Compound, Space group, Method, Formation energy [eV/atom]
CuAsSe, P-3m1, r²SCAN+SOC, -0.1
Nb2GeC MAX phase, -, DFT-PBEsol, -0.6
copper scandium zirconium oxide CuSc2ZrO, P4/mmm, mBEEF, -1.3
magnesium cadmium chloride MgCd5Cl12, C2/m, r²SCAN+rVV10, -1.6